Within r2SCAN+rVV10, NaZn2GaSe4 (space group I-4) is found to have a bulk modulus of 54 GPa.

Within r²SCAN, Ti2La2O7 (space group #12) is found to have a bulk modulus of 93 GPa.

Within r2SCAN+U, perovskite KNiF3 (space group Pm-3m) is found to have a bulk modulus of 86 GPa. Measurements on KNiF3 (Pm-3m) find a bulk modulus of 83.41 GPa (perovskite, 298 K, isothermal, ultrasonic pulse).

MnSn2O6 (space group P42/mnm) was studied in r2SCAN+U, where its bulk modulus equals 216 GPa.